| formula | symmetry | system | functional | workfunction [eV] |
|---|---|---|---|---|
| Sc₈CN₃ | R3̄m | (0001) slab | DFT (r2SCAN) | 4.41 |
| Re₃Pt₄ | P6₃/m | (0001) slab | DFT (r2SCAN) | 5.34 |
| ScZrN₂ | P4/mmm | (110) slab | DFT (r2SCAN) | 2.23 |
| Sc₃AsTe | P2₁/m | (100) slab, 12.8 Å thick | DFT (LDA) | 2.43 |